Compound, Symmetry, Method, Result
inverse perovskite Sr3NSb, -, LDA, cell volume V 131.2 Å³; number of atoms in the cell 5
Pd4NiCuGa2, P4/mmm, HSE06, cell volume V 109.2 Å³; number of atoms in the cell 8; volume per atom 13.65 Å³